Q: What does r2SCAN+rVV10 give for the (011) surface plane of orthorhombic Ba1 O6 V2 (space group C222) (remark: may be polar)?
A: The specific surface energy is 0.7 J/m².